DFT results

Within PET-OMAD-S (machine-learned potential), PTaO4 in Cmmm is found to have a cell volume V (12 atoms) of 114.5 Å³ and a volume per atom of 9.543 Å³.
Ca5SrO6 in C2/m was studied in MACE-MPA-0+D3(BJ) (machine-learned potential), where its cell volume V (24 atoms) equals 342.9 Å³.